Calculated properties

Hf₂Ge [No. 140]
functional: r²SCAN
cell volume (12 atoms): 229.1 Å³

Tl3Ce2VSe6 [C2/m]
functional: r2SCAN+rVV10
unit-cell volume: 675.4 Å³
number of atoms in the cell: 24

LiMgFeF₆ [No. 35]
functional: r2SCAN+U
conventional cell volume (Z = 4): 391.3 Å³
volume per atom: 10.87 Å³

Cu₂HfP₂ [No. 164]
functional: GGA-PBEsol
volume of the conventional unit cell: 74.21 Å³
number of atoms in the cell: 5
volume per atom: 14.84 Å³

Mn₃Pd₄ [No. 12]
functional: r²SCAN
remark: not the ground state
cell volume V (Z = 2): 213.2 Å³

Y₃Ru₂Zn₄ [No. 12]
functional: r2SCAN+SOC
conventional cell volume (Z = 2): 349.4 Å³

Y2Rh3Cu [R-3m]
functional: GGA-PBEsol
volume of the unit cell (hexagonal axes, Z = 3): 302.7 Å³

SnSiGe₂ [No. 156]
functional: GGA-PBE
unit cell volume: 310.2 Å³
number of formula units Z: 3

Sr₃RuO₅ [No. 71]
functional: r²SCAN
cell volume: 264.8 Å³
number of formula units Z: 2

magnesium metasilicate [No. 61]
functional: r²SCAN
volume of the unit cell: 831.2 Å³
number of formula units Z: 16

In3AlB2N6 [Amm2]
functional: rev-vdW-DF2
unit cell volume: 365.7 Å³
number of atoms in the cell: 24
volume per atom: 15.24 Å³

Pb₅Zn₂Se₂Te₅ [No. 160]
functional: GFN1-xTB (tight binding)
cell volume V (hexagonal axes): 1153 Å³
number of formula units Z: 3
volume per atom: 27.44 Å³

CuAl₅ [No. 12]
functional: optB86b-vdW
unit cell volume: 185.9 Å³
number of formula units Z: 2

Ni₆SiSb [No. 123]
functional: r²SCAN
cell volume V: 91.92 Å³
number of formula units Z: 1

Na₄Se₃S [No. 156]
functional: GGA-PBEsol
conventional cell volume: 191.8 Å³
number of formula units Z: 1
volume per atom: 23.97 Å³

Sr₂CaSnO [No. 123]
functional: MS1
volume of the unit cell: 131.1 Å³
number of atoms in the cell: 5

Ti₂PtRe [No. 123]
functional: r²SCAN
volume of the conventional unit cell: 60.69 Å³
number of formula units Z: 1
volume per atom: 15.17 Å³

ScAgTe2 [P-3m1]
functional: PET-MAD-S 1.6+D3(BJ) (machine-learned potential)
cell volume V: 103.0 Å³
number of atoms in the cell: 4
volume per atom: 25.76 Å³

Li₄Sb₃Br₃ [No. 8]
functional: MACE-MPA-0 (machine-learned potential)
conventional cell volume (Z = 2): 616.0 Å³

chalcopyrite magnesium silicon phosphide
functional: SCAN+rVV10
conventional cell volume (Z = 4): 329.7 Å³
volume per atom: 20.61 Å³

NaAuTe₂ [No. 127]
functional: r2SCAN+rVV10
unit cell volume (8 atoms): 235.5 Å³
volume per atom: 29.44 Å³

MoRuSi [No. 216]
functional: r²SCAN
volume of the conventional unit cell (Z = 4): 193.5 Å³

In₂SnO₅ [No. 141]
functional: r²SCAN
cell volume: 488.3 Å³
number of formula units Z: 4
volume per atom: 15.26 Å³

ScAlSb₂ [No. 160]
functional: PET-OMAD-S (machine-learned potential)
unit-cell volume (hexagonal axes): 381.1 Å³
number of atoms in the cell: 12